| compound | symmetry | method | remark | result |
|---|---|---|---|---|
| Pd₆SiGe₂ | #143 | AM05 | - | unit-cell volume 129.9 Å³; number of atoms in the cell 9; volume per atom 14.43 Å³ |
| Ba5Ga5Cd | P-6m2 | r²SCAN | - | unit-cell volume (Z = 1) 349.9 Å³ |
| V₃Ta₃Si₂Ge | #174 | r²SCAN | - | unit cell volume 133.9 Å³; number of formula units Z 1; volume per atom 14.88 Å³ |
| B2 InRh | - | GGA-PBE | - | unit cell volume 33.98 Å³; number of atoms in the cell 2 |
| AlIn₃Sc₃N₇ | #8 | r²SCAN | - | cell volume V (Z = 2) 323.8 Å³ |
| Zn₄CdS₅ | #160 | GGA-PBE | - | unit cell volume (hexagonal axes, 30 atoms) 642.0 Å³ |
| SnZrGe₂O₈ | #44 | GGA-PBEsol | - | unit-cell volume 263.8 Å³; number of atoms in the cell 24 |
| TaLiCs₂O₄ | #36 | r²SCAN | - | unit-cell volume 655.4 Å³; number of formula units Z 4 |
| GaPtZr | #190 | r²SCAN | - | unit cell volume 315.9 Å³; number of atoms in the cell 18 |
| FeLa₂CaO₆ | #148 | GGA-PBEsol | - | unit cell volume (hexagonal axes) 378.6 Å³; number of formula units Z 3 |
| Cr₂MgSe₄ | #227 | r2SCAN+rVV10 | - | unit cell volume (Z = 8) 1217 Å³; volume per atom 21.73 Å³ |
| AlIr₄Mg₃ | #123 | r²SCAN | - | unit cell volume (8 atoms) 115.0 Å³; volume per atom 14.38 Å³ |
| C₁₇H₁₄CoN₂O₄ | #2 | r2SCAN+rVV10 | - | volume of the unit cell (76 atoms) 685.5 Å³ |
| MoWHfTa | #99 | SCAN+rVV10 | - | conventional cell volume (4 atoms) 68.01 Å³ |
| AuKC₂ | #131 | HSE | - | cell volume 208.5 Å³; number of formula units Z 2 |
| Mn₂ZnS₄ | #227 | GGA-PBE | - | unit-cell volume 939.9 Å³; number of atoms in the cell 56 |
| TlAgS | Pnma | r²SCAN | - | unit cell volume (12 atoms) 291.5 Å³ |
| CdLaAgF₆ | #174 | r²SCAN | - | unit cell volume 122.3 Å³; number of atoms in the cell 9; volume per atom 13.59 Å³ |
| CdCl2-type nickel chloride | - | rev-vdW-DF2 | - | unit cell volume (hexagonal axes) 174.7 Å³; number of atoms in the cell 9 |
| Ti2InAl | Pmmn | r²SCAN | - | conventional cell volume 142.5 Å³; number of atoms in the cell 8 |
| Co₃RhP | #221 | GGA-PBEsol | - | unit-cell volume 66.10 Å³; number of atoms in the cell 5 |
| YScGa2N4 | R-3m | GGA-PBEsol | - | unit cell volume (hexagonal axes) 265.1 Å³; number of atoms in the cell 24; volume per atom 11.05 Å³ |
| ReRu | P-3m1 | GGA-PBEsol | - | volume of the unit cell (Z = 2) 55.82 Å³; volume per atom 13.95 Å³ |
| SnZnCSe | #24 | PBEsol+U | - | conventional cell volume (16 atoms) 300.3 Å³ |
| L12 Fe₃Ge | - | MACE-MPA-0 (machine-learned potential) | - | volume of the unit cell 48.81 Å³; number of atoms in the cell 4 |
| Co₅CaAs₃ | #63 | r²SCAN | - | volume of the conventional unit cell 515.2 Å³; number of formula units Z 4 |
| manganese metagermanate | #15 | HSE | not the ground state | cell volume 480.3 Å³; number of atoms in the cell 40 |
| SnLiN | #186 | r2SCAN+rVV10 | - | unit cell volume (Z = 2) 89.88 Å³ |
| BiZrBaNaO₆ | #216 | AM05 | - | unit cell volume (40 atoms) 576.2 Å³ |
| Sn2GeSeTe2 | P3m1 | GGA-PBE | - | unit cell volume 182.6 Å³; number of formula units Z 1 |
| Zn₃Au₅Y₂ | #36 | r²SCAN | - | unit cell volume (40 atoms) 760.4 Å³; volume per atom 19.01 Å³ |
| Sr2HfTiO6 | P4/mmm | r²SCAN | - | cell volume V 129.6 Å³; number of formula units Z 1 |